{"formula": "η-Ta2N3", "sg": "Pnma, No. 62", "xc": "r2SCAN", "5d-projected electron count per Ta site in the occupied bands": 2.8, "band center ε_5d − EF of occupied Ta states [eV]": -5.03, "2p-projected electron count per N site in the occupied bands": 4.1, "band center ε_2p − EF of occupied N states [eV]": -4.80}
{"formula": "Th2Rh5Ge2", "sg": "P4/mmm, No. 123", "xc": "r2SCAN", "6d-projected electron count per Th site in the occupied bands": 2.6, "band center ε_6d − EF of occupied Th states [eV]": -3.09, "5f-projected electron count per Th site in the occupied bands": 0.7, "band center ε_5f − EF of occupied Th states [eV]": -2.09, "4d-projected electron count per Rh site in the occupied bands": 8.3, "band center ε_4d − EF of occupied Rh states [eV]": -2.61}